Calculated properties

formula	symmetry	functional	result
AlBi15O24	P1	r2SCANh	volume of the conventional unit cell 723.2 Å³; number of formula units Z 1; volume per atom 18.08 Å³
K2Zn2ZrOS4	C2/m	r2SCAN	unit-cell volume 421.2 Å³; number of atoms in the cell 20; volume per atom 21.06 Å³
RuIrSr	Imma	r2SCAN	volume of the conventional unit cell 227.8 Å³; number of atoms in the cell 12
PdSi	Pm-3m	r2SCAN	unit cell volume 28.03 Å³; number of formula units Z 1